Simulation summary

When tetragonal TiMnFe$_{2}$ [P4/mmm] is calculated with r²SCAN, the energy above hull is 124 meV/atom, the cohesive energy is 4.35 eV/atom, the states at Fermi level is 0.92 per eV per atom, the unenhanced Sommerfeld coefficient is 8.68 mJ/(mol K²) and the density is 6.75 g/cm³.
We ran r2SCAN+rVV10 on Mg/La-doped HfO$_{2}$ glass (19 cation % Mg and 5 cation % La) (remark: a learned potential made the glass) and found that its vibrational entropy at 300 K is 2.42 k_B per atom and its zero-point energy is 67.1 meV/atom.
When SrCoGa3 [P63/mmc] is calculated with r²SCAN, the energy above hull is 96 meV/atom, the cohesive energy is 3.35 eV/atom, the states at Fermi level is 0.23 per eV per atom, the unenhanced Sommerfeld coefficient is 2.70 mJ/(mol K²) and the density is 6.18 g/cm³.
When (Si$_{0.79}$Ti$_{0.21}$)O$_{2}$ glass is calculated with r2SCAN+rVV10 (remark: a learned potential made the glass; the cells have voids), the vibrational entropy at 300 K is 1.82 k_B per atom and the zero-point energy is 98.8 meV/atom.
We ran r²SCAN on monoclinic PdZn [C2/m] and found that its energy above hull is 71 meV/atom, its cohesive energy is 3.31 eV/atom, its states at Fermi level is 0.26 per eV per atom, its unenhanced Sommerfeld coefficient is 1.20 mJ/(mol K²) and its density is 10.1 g/cm³.
Experimentally, Pd3Sn (Pm-3m) has a linear thermal expansion coefficient of 12.8 10⁻⁶/K (293 K). We ran r²SCAN on L12 Pd$_{3}$Sn and found that its mean linear thermal expansion coefficient at 300 K is 13.51 10⁻⁶/K, its mean Grüneisen parameter at 300 K is 2.742, its heat capacity at constant pressure at 300 K is 99.60 J/(mol K) and its entropy at 298.15 K is 155.80 J/(mol K).
We ran PBEsol+DMFT on RbCrTeO6 [P312] (at 15 GPa) and found that its electronic heat capacity coefficient γ is 45.486 mJ/(mol K²).
When Ti4IrGa [C2/m] is calculated with r²SCAN, the energy above hull is 64 meV/atom, the cohesive energy is 5.34 eV/atom, the states at Fermi level is 0.65 per eV per atom, the unenhanced Sommerfeld coefficient is 9.18 mJ/(mol K²), the density is 7.97 g/cm³ and the formation energy with spin-orbit coupling is -0.557 eV/atom.
When tetragonal YSc$_{4}$Ni$_{5}$ [P4/mmm] is calculated with r²SCAN, the energy above hull is 19 meV/atom, the cohesive energy is 4.78 eV/atom, the states at Fermi level is 0.58 per eV per atom, the unenhanced Sommerfeld coefficient is 13.6 mJ/(mol K²) and the density is 5.75 g/cm³.
We ran PBEsol+DMFT on cubic RhLi$_{7}$ [Fm-3m] (strained +3.38% in shear between [001] and [110]) and found that its electronic heat capacity coefficient γ is 7.552 mJ/(mol K²).
We ran r2SCAN+rVV10 on amorphous Sn61In39 oxide (remark: a learned potential made the glass) and found that its vibrational entropy at 300 K is 2.48 k_B per atom and its zero-point energy is 65.9 meV/atom.
When La8FeCo2 [C2/m] is calculated with r²SCAN, the energy above hull is 178 meV/atom, the cohesive energy is 4.03 eV/atom, the states at Fermi level is 0.94 per eV per atom, the unenhanced Sommerfeld coefficient is 24.4 mJ/(mol K²) and the density is 6.13 g/cm³.
We ran PET-OMAD-S (machine-learned potential) on antifluorite Na2Se [Fm-3m] and found that its mean linear thermal expansion coefficient at 300 K is 31.12 10⁻⁶/K, its mean Grüneisen parameter at 300 K is 1.445, its heat capacity at constant pressure at 300 K is 74.91 J/(mol K) and its entropy at 298.15 K is 113.31 J/(mol K).
When Eu2CrSnO6 [Fm-3m] is calculated with r2SCAN+U, the energy above hull is 72 meV/atom, the states at Fermi level is 0.91 per eV per atom, the unenhanced Sommerfeld coefficient is 21.5 mJ/(mol K²), the density is 7.70 g/cm³ and the formation energy with spin-orbit coupling is -2.674 eV/atom.
We ran r²SCAN on Sc4Pt3In [P4/mmm] and found that its energy above hull is 66 meV/atom, its cohesive energy is 5.53 eV/atom, its states at Fermi level is 0.52 per eV per atom, its unenhanced Sommerfeld coefficient is 9.76 mJ/(mol K²), its density is 9.75 g/cm³ and its formation energy with spin-orbit coupling is -1.065 eV/atom.
When cubic Ba$_{2}$ZrPdO$_{6}$ [Fm-3m] is calculated with PET-OMAD-S (machine-learned potential), the lowest optical phonon at the zone centre (negative if imaginary) is 115.0 cm⁻¹, the mean linear thermal expansion coefficient at 300 K is 8.401 10⁻⁶/K, the mean Grüneisen parameter at 300 K is 1.591, the heat capacity at constant pressure at 300 K is 207.6 J/(mol K) and the entropy at 298.15 K is 232.1 J/(mol K).
We ran PBEsol+DMFT on Co2Al3 [P63/mmc] (at 6 GPa) and found that its electronic heat capacity coefficient γ is 14.180 mJ/(mol K²).
We ran PBEsol+DMFT on Co5CuAl6 [Cmmm] and found that its electronic heat capacity coefficient γ is 26.65 mJ/(mol K²).
When monoclinic Hf$_{2}$ZrBi [P2$_{1}$/m] is calculated with r²SCAN, the energy above hull is 0.0 meV/atom, the cohesive energy is 5.43 eV/atom, the states at Fermi level is 0.81 per eV per atom, the unenhanced Sommerfeld coefficient is 7.64 mJ/(mol K²), the density is 11.61 g/cm³ and the formation energy with spin-orbit coupling is -0.235 eV/atom.
When tetragonal Li$_{6}$Si$_{2}$O$_{7}$ [P-42$_{1}$m] is calculated with r²SCAN, the isochoric heat capacity (50 K) is 18 J/(mol K), the isochoric heat capacity (100 K) is 75 J/(mol K), the isochoric heat capacity (200 K) is 184 J/(mol K), the isochoric heat capacity (298 K) is 250 J/(mol K), the isochoric heat capacity (600 K) is 332 J/(mol K) and the isochoric heat capacity (1000 K) is 357 J/(mol K).
When Sc2Co3Ir3B4 [P6/mmm] (+1.12% shear strain between [1-100] and [0001]) is calculated with PBEsol+DMFT, the electronic heat capacity coefficient γ is 28.64 mJ/(mol K²).
We ran PBEsol+DMFT on VPtGe [P21/m] and found that its electronic heat capacity coefficient γ is 5.028 mJ/(mol K²).
When Ta3W2B12 [R-3m] is calculated with r2SCAN, harmonic, the ratio of the lowest phonon gap's upper edge to its lower by r2SCAN (1 if there is no gap) is 2.17, the zero-point energy by r2SCAN is 94.0 meV per atom and the vibrational entropy at 298 K by r2SCAN is 236 J/(mol K).
We ran r²SCAN on BaAu11Sn [C2/m] and found that its energy above hull is 33 meV/atom, its cohesive energy is 3.52 eV/atom, its states at Fermi level is 0.25 per eV per atom, its unenhanced Sommerfeld coefficient is 7.7 mJ/(mol K²), its density is 15.27 g/cm³ and its formation energy with spin-orbit coupling is -0.211 eV/atom.
When rhombohedral Rb$_{4}$LiPa$_{3}$S$_{8}$ [R-3m] is calculated with r2SCAN+rVV10, the energy above hull is 46 meV/atom, the cohesive energy is 4.86 eV/atom, the states at Fermi level is 0.39 per eV per atom, the unenhanced Sommerfeld coefficient is 14.9 mJ/(mol K²), the density is 4.94 g/cm³ and the formation energy with spin-orbit coupling is -1.718 eV/atom.
We ran r2SCAN+U on monoclinic Ti(SO$_{3}$)$_{2}$ [P2$_{1}$/c] and found that its vibrational entropy (50 K) is 14.4 J/(mol K), its vibrational entropy (100 K) is 45.9 J/(mol K), its vibrational entropy (200 K) is 109.8 J/(mol K), its vibrational entropy (298 K) is 164.7 J/(mol K), its vibrational entropy (600 K) is 289.8 J/(mol K) and its vibrational entropy (1000 K) is 396.0 J/(mol K).
When tetragonal Rh$_{2}$GaAl [P4/mmm] is calculated with r²SCAN, the energy above hull is 2 meV/atom, the cohesive energy is 5.27 eV/atom, the states at Fermi level is 0.27 per eV per atom, the unenhanced Sommerfeld coefficient is 2.52 mJ/(mol K²) and the density is 9.41 g/cm³.
We ran r²SCAN on trigonal K$_{3}$Zn$_{2}$F$_{9}$ [P-3m1] and found that its energy above hull is 37 meV/atom, its cohesive energy is 3.40 eV/atom, its states at Fermi level is 0.35 per eV per atom, its unenhanced Sommerfeld coefficient is 11.5 mJ/(mol K²) and its density is 3.50 g/cm³.
We ran r²SCAN on rhombohedral Ba$_{2}$Zn$_{17}$ [R-3m] and found that its energy above hull is 75 meV/atom, its cohesive energy is 1.69 eV/atom, its states at Fermi level is 0.34 per eV per atom, its unenhanced Sommerfeld coefficient is 15.4 mJ/(mol K²) and its density is 6.93 g/cm³.
When orthorhombic CaLaMg$_{6}$ [Amm2] is calculated with r²SCAN, the energy above hull is 70 meV/atom, the cohesive energy is 2.10 eV/atom, the states at Fermi level is 0.70 per eV per atom, the unenhanced Sommerfeld coefficient is 13.28 mJ/(mol K²) and the density is 2.46 g/cm³.
When non-crystalline Ca$_{2}$Zr$_{2}$Cu is calculated with r²SCAN (remark: a learned potential made the glass; the alloy has partly unmixed), the states at Fermi level is 0.99 per eV per atom and the bare Sommerfeld coefficient is 2.8 ×10⁻⁴ k_B/K per atom.
When cubic SrBrCl [F-43m] is calculated with PET-OMAD-S (machine-learned potential), the mean linear thermal expansion coefficient at 300 K is 27.47 10⁻⁶/K, the mean Grüneisen parameter at 300 K is 2.069, the heat capacity at constant pressure at 300 K is 76.71 J/(mol K) and the entropy at 298.15 K is 131.34 J/(mol K).